Simulation summary

In$_{5}$BiSe in P321 / r2SCAN+rVV10 / volume of the unit cell: 1226 Å³ / number of formula units Z: 6